1. orthorhombic CaMg₅Sn₆ (space group Immm, no. 71): r²SCAN ΔE_hull 117 meV/atom, E_coh 2.70 eV per atom, total DOS at the Fermi energy 0.39 per eV per atom, γ_band 11.0 mJ/(mol K²), crystal density 5.00 g/cm^3, formation energy E_f calculated with spin–orbit coupling (SOC) -0.181 eV per atom
2. non-crystalline Ti-doped Al₂O₃ (13 cation % Ti): r2SCAN+rVV10 (remark: a learned potential made the glass) phonon entropy Sph (T = 300 K) 1.62 k_B per atom, zero-point vibrational energy 89.2 meV/atom
3. orthorhombic ordered ZnIn₀.₅Ga₀.₅ (space group Cmcm, no. 63): r²SCAN ΔE_hull 92 meV/atom, E_coh 1.96 eV per atom, total DOS at the Fermi energy 0.32 per eV per atom, γ_band 1.52 mJ/(mol K²), crystal density 7.08 g/cm^3
4. tetragonal TiHg(101) slab (space group P4/mmm, no. 123), 14.4 Å film: PBEsol+DMFT γ 13.444 mJ/(mol K²)